First-principles data

TiTa2C3 in I4/mmm by RPBE -> cell volume (Z = 2) 133.0 Å³, volume per atom 11.09 Å³
tin(IV) oxide (SnO2) in P3221, #154 by SevenNet-l3i5 (machine-learned potential) -> cell volume 162.1 Å³, number of formula units Z 3
BiMoO3 in R3c, #161 by r2SCAN+rVV10 -> cell volume (hexagonal axes) 387.0 Å³, number of atoms in the cell 30
Ti2NiOsP2 in Pmc21 by r²SCAN -> cell volume 157.2 Å³, number of formula units Z 2
ordered Mg0.5Hg0.5Te in Pmc21, #26 by r2SCAN+rVV10 -> cell volume (8 atoms) 272.6 Å³
MgAs2 in Pna21, #33 by PET-OMat-S (machine-learned potential) -> cell volume 331.9 Å³, number of atoms in the cell 12, volume per atom 27.66 Å³
aluminium metaphosphate (AlP3O9) in R32, #155 by r2SCAN+rVV10 -> cell volume (hexagonal axes, 39 atoms) 601.4 Å³
Al5Mo7N14 in C2221, #20 by r²SCAN -> cell volume (104 atoms) 996.3 Å³